Computed values

When FePt6Pd [Pmm2] is calculated with PBEsol (remark: another spin order may be lower), the net moment is 4.56 μB/formula unit.

When NaPZn [Pnma, #62] is calculated with optB86b-vdW, the net moment is 0.00 μB/formula unit.

When CrFeCN [P3m1] is calculated with PBEsol (remark: another spin order may be lower), the net moment is 2.40 μB/formula unit.

We ran v2-sregTM on IrLiMnO₆ [P3̄1m, #162] (remark: another spin order may be lower) and found that its net moment is 2.00 μB/formula unit.